Calculated properties

When WPd₉Au₂ [I4/mmm] is calculated with MACE-MPA-0 (machine-learned potential), the minimum optical phonon frequency ω_min at the Γ point (imaginary modes negative) is 52.37 cm^-1. When hexagonal diamond Si is calculated with PET-OMAD-S (machine-learned potential), the minimum optical phonon frequency ω_min at the Γ point (imaginary modes negative) is 84.49 cm^-1. When Mg3HgS4 [P-43m] (+3% biaxial strain in the (110) plane) is calculated with r2SCAN, the minimum optical phonon frequency ω_min at the Γ point (imaginary modes negative) is 56.97 cm^-1, the average electronic part of the relative permittivity is 4.652 and the polarization-averaged long-wavelength refractive index is 2.157. We ran PBEsol on MnFe₂ [Cmcm] (-2.4% biaxial strain parallel to (100)) and found that its minimum optical phonon frequency ω_min at the Γ point (imaginary modes negative) is 179.6 cm^-1. We ran HSE06 on BaScGa [P4/nmm] and found that its minimum optical phonon frequency ω_min at the Γ point (imaginary modes negative) is 64.59 cm^-1. When Sr₂Au [Pnnm] (+1.2% biaxial strain parallel to (010)) is calculated with r2SCAN, the minimum optical phonon frequency ω_min at the Γ point (imaginary modes negative) is 29.71 cm^-1. We ran PET-MAD-S 1.6 (machine-learned potential) on TiGe₂ [P6₂22] and found that its minimum optical phonon frequency ω_min at the Γ point (imaginary modes negative) is 97.82 cm^-1. We ran PBEsol on W3Ag [Immm] and found that its minimum optical phonon frequency ω_min at the Γ point (imaginary modes negative) is 86.93 cm^-1, its electron-phonon coupling strength λ is 0.601 and its 300 K electron mean free path is 4.061 nm.